C6H6N4O8 in P-1 by r2SCAN+rVV10 -> distance to the convex hull 562 meV atom⁻¹, cohesive energy (E$_{coh}$) 4.57 eV per atom, crystal density 2.11 g/cc
Sc$_2$Zr$_3$Ti$_3$P$_4$ in Pmm2, #25, 1/1 SL by HSE06 -> formation energy from the elements -1.14 eV per atom
Cu$_3$AsS$_4$ in P$\bar{4}$3m, #215, Ti substituting for Cu, site fraction 1/12 by HSE06 -> density of states N(E) averaged over approximately E$_F$ ± 0.4 eV 0.174 states/eV per atom
IrTeSe$_2$ in P1, #1 by r2SCAN -> shortest Se–Se bond length 2.43 Å, minimum iridium–selenium bond distance d$_{min}$ 2.48 Å, minimum tellurium–selenium bond distance d$_{min}$ 2.59 Å
Zn$_{16}$GeSi$_{16}$Sb$_{31}$ in C2, #5, (111)-oriented surface by r2SCAN -> γ$_{surf}$ 0.68 J m⁻²
Cl₁₂Cu₅Ir in C2/m by r2SCAN+U+rVV10 -> D(E$_F$) with spin-orbit interaction 0.28 per eV per atom
C4H3ClO4 in P21/c by r2SCAN+rVV10 -> occupation n_2p per C atom 2.3, occupied C 2p band center relative to the valence band maximum -5.16 eV, occupation n_1s per H atom 0.5, occupied H 1s band center relative to the valence band maximum -6.91 eV, occupation n_2p per O atom 4.7, occupied O 2p band center relative to the valence band maximum -3.63 eV
VNb$_2$ in I4/mmm, #139, in the unit cell of VW$_2$ by r2SCAN -> nearest-neighbor distance averaged over all atoms 2.656 Å, average distance from the Nb site to its 14 nearest neighbors 2.870 Å
V$_3$Cr$_2$ in Fmmm, #69 by r2SCAN-L -> volume per atom 12.4 Å³/atom
hexagonal yttrium orthoaluminate in P6$_3$/mmc, #194 by an estimate of Ce³⁺'s light (r2SCAN+U ΔSCF and a learned potential's force constants) -> estimated ΔE$_{Stokes}$(Ce³⁺) 0.15 eV, est. emission FWHM per band (Ce³⁺ doublet, 300 K) 168 meV
MnNi$_6$Al in P4/mmm, #123, (112)-oriented surface by r2SCAN -> hydrogen adsorption energy calculated with the r²SCAN functional -0.78 eV, ΔE_CO* (r2SCAN) -2.126 eV, ΔE(H*) − ΔE(CO*) computed with r2SCAN 1.34 eV
Ti$_3$SnO in Pm$\bar{3}$m, #221 by r2SCAN -> average surface energy of the equilibrium crystal shape 1.27 J m⁻², largest {hkl} Wulff area fraction 63 %, Wulff shape flatness 1, elongation ratio of the Wulff shape 1, Wulff crystal sphericity 0.93, ΔE$_f$ (5 nm particle) -1.122 eV per atom
Nb$_5$N$_6$ in P6$_3$/mcm, #193 by r2SCAN -> occupation n_4d per Nb atom 3.3, Nb 4d-band center vs. E$_F$ (occupied states) -4.62 eV, occupation n_2p per N atom 4.0, N 2p-band center vs. E$_F$ (occupied states) -5.44 eV
Ca$_2$Ni$_4$GeSi$_3$ in P$\bar{4}$m2, #115 by r2SCAN -> partial DOS of Ca 3d states at E$_F$ per eV and Ca atom 0.35, partial DOS of Ni 3d states at E$_F$ per eV and Ni atom 0.50, partial DOS of Ge 4s states at E$_F$ per eV and Ge atom 0.026, partial DOS of Ge 4p states at E$_F$ per eV and Ge atom 0.31, partial DOS of Si 3p states at E$_F$ per eV and Si atom 0.42
Sc2InSe4 in Cmcm by r2SCAN -> elastic constant C$_{11}$ 121 GPa, elastic constant C$_{12}$ 33.2 GPa, elastic constant C$_{13}$ 23.5 GPa, elastic constant C$_{22}$ 107 GPa, elastic constant C$_{23}$ 41.3 GPa, elastic constant C$_{33}$ 102 GPa
a-Hf–Si–O (16.7 at.% Hf, 16.7 at.% Si and 66.7 at.% O), S substituting for Hf, mean of the individual site values by HSE06 (remark: this method failed its lab check; a learned potential made the glass) -> transition level ε(+2/+1) measured from the VBM 3.33 eV, transition level ε(+2/+1) measured down from the CBM 2.61 eV, transition level ε(+1/0) measured from the VBM 1.09 eV, transition level ε(+1/0) measured down from the CBM 4.85 eV, transition level ε(0/-1) measured from the VBM 4.13 eV, transition level ε(0/-1) measured down from the CBM 1.81 eV